DFT results

V7S8 [P-1] | r²SCAN (remark: without LO-TO splitting) | highest optical phonon frequency at Γ: 362 1/cm
NiAs2O4 [P42/mbc] | r²SCAN+U | shear elastic modulus: 31 GPa | elastic modulus: 81 GPa
C16H10ZnN4O2 [P-1] | r²SCAN+D3(BJ) (remark: doubtful: it relaxed to a cell whose proportions differ from the given one's by over 8%) | V/N: 10 Å^3/atom
Sn2IrRhSr [P4/nmm] | r²SCAN (remark: metallic, and in good metals electrons carry most of the heat) | K/μ: 3.54 | longitudinal elastic wave velocity (vl): 4.02 km/s | sound velocity vT (shear mode): 1.82 km/s | Debye-averaged speed of sound: 2.06 km/s | Debye temperature: 218 K | minimum lattice thermal conductivity κ_min: 0.54 W/mK
PaLiCS [R-3m] | r²SCAN | Bader volume averaged over Li sites: 3.4 Å^3 | Bader volume averaged over Pa sites: 18.5 Å^3 | Bader volume averaged over C sites: 14.7 Å^3 | Bader volume averaged over S sites: 30.8 Å^3
Al9FeLa [P63/mmc] | r²SCAN | formation energy: -0.3 eV atom⁻¹
ZnCs3Cl5 [I4/mcm] | HSE06 | calculated energy band gap: 5.9 eV
PdRh2La2Si3 [Amm2] | PET-MAD-S 1.6 (machine-learned potential) | formation energy: -1.1 eV atom⁻¹